{"formula": "tetragonal Cs2O", "sg": "I4/m", "xc": "r2SCAN+rVV10", "magnetic moment [μB per formula unit]": 0.00}